[r2SCAN] La2Th (space group I4/mmm, No. 139): unscreened free-carrier plasma energy ħω_p = 4.62 eV, minimum unscreened plasma energy over polarizations = 4.25 eV, lowest plasmon energy = 10.68 eV, negative of the ratio of the real to the imaginary part of the permittivity at 633 nm = 0.73, αs (opaque sample) = 26 %, T_vis of a 10 nm film = 15 %
[r2SCAN] Ca4AgInN2 (space group Amm2, No. 38): unscreened free-carrier plasma energy ħω_p = 2.32 eV, minimum unscreened plasma energy over polarizations = 0.74 eV, lowest plasmon energy = 10.80 eV, αs (opaque sample) = 53 %, T_vis of a 10 nm film = 41 %, width of the photon-energy range with hyperbolic dispersion = 0.28 eV
[r2SCAN+rVV10] ScI2 (space group P63mc): unscreened free-carrier plasma energy ħω_p = 2.81 eV, minimum unscreened plasma energy over polarizations = 0.49 eV, lowest plasmon energy = 1.65 eV, width of the transparency window above the plasmon = 1.53 eV, αs (opaque sample) = 69 %, T_vis of a 10 nm film = 94 %
[r2SCAN] Sc4MgPd5 (space group P4/mmm, No. 123): unscreened free-carrier plasma energy ħω_p = 5.71 eV, minimum unscreened plasma energy over polarizations = 5.19 eV, lowest plasmon energy = 10.77 eV, negative of the ratio of the real to the imaginary part of the permittivity at 633 nm = 1.0, αs (opaque sample) = 35 %, T_vis of a 10 nm film = 53 %
[r2SCAN] Pd4GaBi (space group Pmna, No. 53): unscreened free-carrier plasma energy ħω_p = 4.39 eV, minimum unscreened plasma energy over polarizations = 4.19 eV, negative of the ratio of the real to the imaginary part of the permittivity at 633 nm = 0.31, αs (opaque sample) = 35 %, T_vis of a 10 nm film = 25 %, width of the photon-energy range with hyperbolic dispersion = 0.00 eV
[r2SCAN+rVV10] La5Se5S2 (space group C2/m, No. 12): unscreened free-carrier plasma energy ħω_p = 1.78 eV, minimum unscreened plasma energy over polarizations = 0.94 eV, lowest plasmon energy = 0.94 eV, width of the transparency window above the plasmon = 0.01 eV, αs (opaque sample) = 78 %, T_vis of a 10 nm film = 81 %
[r2SCAN] Sc6SbSe5 (space group C2/m, No. 12): unscreened free-carrier plasma energy ħω_p = 4.04 eV, minimum unscreened plasma energy over polarizations = 3.61 eV, lowest plasmon energy = 18.38 eV, αs (opaque sample) = 48 %, T_vis of a 10 nm film = 70 %, width of the photon-energy range with hyperbolic dispersion = 0.00 eV
[r2SCAN] LaMgIn4O8 (space group R3m): unscreened free-carrier plasma energy ħω_p = 2.47 eV, lowest plasmon energy = 0.99 eV, onset of interband transitions = 1.12 eV, width of the transparency window above the plasmon = 0.13 eV, αs (opaque sample) = 80 %, T_vis of a 10 nm film = 92 %
[r2SCAN] CaPdPt2B (space group P4/mmm): unscreened free-carrier plasma energy ħω_p = 4.06 eV, minimum unscreened plasma energy over polarizations = 3.99 eV, lowest plasmon energy = 13.62 eV, αs (opaque sample) = 46 %, T_vis of a 10 nm film = 21 %, width of the photon-energy range with hyperbolic dispersion = 0.00 eV
[r2SCAN] Pr3Pt3Sb4 (space group I-43d, No. 220): unscreened free-carrier plasma energy ħω_p = 1.47 eV, lowest plasmon energy = 14.07 eV, αs (opaque sample) = 55 %, T_vis of a 10 nm film = 30 %, average interband contribution to Im(ε) in the 800–2500 nm range = 24
[r2SCAN] Mg5Au4Zn2 (space group C2/m, No. 12): unscreened free-carrier plasma energy ħω_p = 6.31 eV, minimum unscreened plasma energy over polarizations = 5.55 eV, lowest plasmon energy = 10.83 eV, negative of the ratio of the real to the imaginary part of the permittivity at 633 nm = 0.75, αs (opaque sample) = 24 %, T_vis of a 10 nm film = 20 %
[r2SCAN] Nb3Au2 (space group I4/mmm, No. 139): unscreened free-carrier plasma energy ħω_p = 4.25 eV, minimum unscreened plasma energy over polarizations = 3.61 eV, lowest plasmon energy = 11.97 eV, αs (opaque sample) = 42 %, T_vis of a 10 nm film = 15 %, width of the photon-energy range with hyperbolic dispersion = 0.00 eV
[r2SCAN] Pt12AgIn3 (space group P4/mmm, No. 123): unscreened free-carrier plasma energy ħω_p = 4.13 eV, minimum unscreened plasma energy over polarizations = 3.56 eV, lowest plasmon energy = 22.97 eV, negative of the ratio of the real to the imaginary part of the permittivity at 633 nm = 0.30, αs (opaque sample) = 33 %, T_vis of a 10 nm film = 18 %
[r2SCAN] Pd5Au5Zn2 (space group C2/m): unscreened free-carrier plasma energy ħω_p = 5.84 eV, minimum unscreened plasma energy over polarizations = 5.65 eV, negative of the ratio of the real to the imaginary part of the permittivity at 633 nm = 0.50, αs (opaque sample) = 34 %, T_vis of a 10 nm film = 30 %, width of the photon-energy range with hyperbolic dispersion = 0.00 eV
[r2SCAN+rVV10] LaScAs (space group P4/nmm, No. 129): unscreened free-carrier plasma energy ħω_p = 2.23 eV, minimum unscreened plasma energy over polarizations = 1.95 eV, lowest plasmon energy = 14.13 eV, αs (opaque sample) = 57 %, T_vis of a 10 nm film = 40 %, width of the photon-energy range with hyperbolic dispersion = 0.00 eV
[r2SCAN+rVV10] SnBi2Se (space group P21/m, No. 11): unscreened free-carrier plasma energy ħω_p = 4.71 eV, minimum unscreened plasma energy over polarizations = 1.03 eV, lowest plasmon energy = 14.85 eV, negative of the ratio of the real to the imaginary part of the permittivity at 633 nm = 0.02, αs (opaque sample) = 38 %, T_vis of a 10 nm film = 31 %
[r2SCAN] Y2RuCu (space group Fm-3m, No. 225): unscreened free-carrier plasma energy ħω_p = 5.11 eV, lowest plasmon energy = 10.56 eV, negative of the ratio of the real to the imaginary part of the permittivity at 633 nm = 0.23, αs (opaque sample) = 41 %, T_vis of a 10 nm film = 31 %, average interband contribution to Im(ε) in the 800–2500 nm range = 31
[r2SCAN] Ba4AgAu3 (space group Pmm2, No. 25): unscreened free-carrier plasma energy ħω_p = 3.78 eV, minimum unscreened plasma energy over polarizations = 2.90 eV, lowest plasmon energy = 7.20 eV, negative of the ratio of the real to the imaginary part of the permittivity at 633 nm = 0.57, αs (opaque sample) = 46 %, T_vis of a 10 nm film = 54 %
[r2SCAN] MgIn3Ga2 (space group C2/m, No. 12): unscreened free-carrier plasma energy ħω_p = 6.09 eV, minimum unscreened plasma energy over polarizations = 5.52 eV, lowest plasmon energy = 11.94 eV, negative of the ratio of the real to the imaginary part of the permittivity at 633 nm = 1.2, αs (opaque sample) = 16 %, T_vis of a 10 nm film = 11 %
[r2SCAN] Sr2CaPd9 (space group R-3m, No. 166): unscreened free-carrier plasma energy ħω_p = 2.98 eV, minimum unscreened plasma energy over polarizations = 2.29 eV, lowest plasmon energy = 8.91 eV, negative of the ratio of the real to the imaginary part of the permittivity at 633 nm = 0.27, αs (opaque sample) = 40 %, T_vis of a 10 nm film = 28 %
[r2SCAN] YGa3 (space group P63/mmc, No. 194): unscreened free-carrier plasma energy ħω_p = 4.60 eV, minimum unscreened plasma energy over polarizations = 3.57 eV, lowest plasmon energy = 14.18 eV, negative of the ratio of the real to the imaginary part of the permittivity at 633 nm = 0.18, αs (opaque sample) = 34 %, T_vis of a 10 nm film = 11 %
[r2SCAN] Zr2Zn15Al2 (space group R-3m, No. 166): unscreened free-carrier plasma energy ħω_p = 3.92 eV, minimum unscreened plasma energy over polarizations = 3.76 eV, lowest plasmon energy = 13.40 eV, αs (opaque sample) = 40 %, T_vis of a 10 nm film = 14 %, width of the photon-energy range with hyperbolic dispersion = 0.00 eV
[r2SCAN] Nb2Zn2Al (space group Cmmm): unscreened free-carrier plasma energy ħω_p = 3.69 eV, minimum unscreened plasma energy over polarizations = 3.50 eV, lowest plasmon energy = 17.19 eV, αs (opaque sample) = 44 %, T_vis of a 10 nm film = 20 %, width of the photon-energy range with hyperbolic dispersion = 0.00 eV
[r2SCAN] PtInGe (space group R-3m, No. 166): unscreened free-carrier plasma energy ħω_p = 6.49 eV, lowest plasmon energy = 14.05 eV, negative of the ratio of the real to the imaginary part of the permittivity at 633 nm = 0.40, αs (opaque sample) = 33 %, T_vis of a 10 nm film = 29 %, width of the photon-energy range with hyperbolic dispersion = 0.00 eV
[r2SCAN] ScTc2Be9 (space group P63/mmc, No. 194): unscreened free-carrier plasma energy ħω_p = 3.21 eV, lowest plasmon energy = 20.03 eV, αs (opaque sample) = 41 %, T_vis of a 10 nm film = 17 %, width of the photon-energy range with hyperbolic dispersion = 0.00 eV, average interband contribution to Im(ε) in the 800–2500 nm range = 38
[r2SCAN] TiSb (space group P63/mmc, No. 194): unscreened free-carrier plasma energy ħω_p = 1.62 eV, minimum unscreened plasma energy over polarizations = 1.03 eV, lowest plasmon energy = 17.02 eV, αs (opaque sample) = 50 %, T_vis of a 10 nm film = 26 %, width of the photon-energy range with hyperbolic dispersion = 0.00 eV
[r2SCAN+rVV10] Ga2Nb3S6 (space group R32): unscreened free-carrier plasma energy ħω_p = 2.22 eV, minimum unscreened plasma energy over polarizations = 0.38 eV, lowest plasmon energy = 20.23 eV, αs (opaque sample) = 66 %, T_vis of a 10 nm film = 36 %, width of the photon-energy range with hyperbolic dispersion = 0.34 eV
[r2SCAN] Ni2CoAl (space group I4/mmm): unscreened free-carrier plasma energy ħω_p = 5.26 eV, minimum unscreened plasma energy over polarizations = 4.82 eV, lowest plasmon energy = 19.24 eV, negative of the ratio of the real to the imaginary part of the permittivity at 633 nm = 0.33, αs (opaque sample) = 36 %, T_vis of a 10 nm film = 20 %
[r2SCAN] Mg5Pd (space group P4/mmm, No. 123): unscreened free-carrier plasma energy ħω_p = 6.66 eV, minimum unscreened plasma energy over polarizations = 6.56 eV, lowest plasmon energy = 10.51 eV, negative of the ratio of the real to the imaginary part of the permittivity at 633 nm = 2.2, αs (opaque sample) = 16 %, T_vis of a 10 nm film = 25 %
[r2SCAN] Pd8Al2Se (space group C2/m): unscreened free-carrier plasma energy ħω_p = 3.82 eV, minimum unscreened plasma energy over polarizations = 3.13 eV, lowest plasmon energy = 17.04 eV, negative of the ratio of the real to the imaginary part of the permittivity at 633 nm = 0.12, αs (opaque sample) = 42 %, T_vis of a 10 nm film = 27 %
[r2SCAN] La3ZrAl8 (space group R3m, No. 160): unscreened free-carrier plasma energy ħω_p = 2.34 eV, minimum unscreened plasma energy over polarizations = 2.14 eV, lowest plasmon energy = 13.63 eV, αs (opaque sample) = 38 %, T_vis of a 10 nm film = 15 %, width of the photon-energy range with hyperbolic dispersion = 0.00 eV
[r2SCAN] Au2Ga2Al (space group P63/mmc, No. 194): unscreened free-carrier plasma energy ħω_p = 6.98 eV, minimum unscreened plasma energy over polarizations = 5.24 eV, lowest plasmon energy = 12.05 eV, αs (opaque sample) = 31 %, T_vis of a 10 nm film = 17 %, width of the photon-energy range with hyperbolic dispersion = 0.12 eV